Computed values

According to PBEsol, Ni₂PtSi (Pmma) (remark: doubtful: the cell's symmetry or starting geometry may have kept it from a lower structure) has a volume of the unit cell (Z = 2) of 94.61 Å³.

At the PBEsol level, Ti₃Ir₂PdZnIn₂ (Amm2) shows a unit cell volume (18 atoms) of 288.9 Å³.

At the r2SCAN level, AgCu₂Cl₄ (I4̄) shows a unit cell volume of 327.3 Å³ and a number of atoms in the cell of 14.

At the LAK level, InAlN₂ (P3m1) shows a unit-cell volume of 53.05 Å³ and a number of formula units Z of 1.

At the r2SCAN+rVV10 level, RbBeP (Pnma) shows a cell volume (Z = 4) of 290.4 Å³.

At the r2SCAN level, Ti₆O (P3̄1c) shows a unit cell volume (Z = 2) of 213.1 Å³.

At the MACE-MPA-0 (machine-learned potential) level, V₅NbC₃N₃ (P3m1) shows a unit cell volume of 111.0 Å³, a number of formula units Z of 1 and a volume per atom of 9.251 Å³.

According to GFN1-xTB (tight binding), W₇Cu (C2/m) has a unit cell volume (Z = 2) of 269.1 Å³.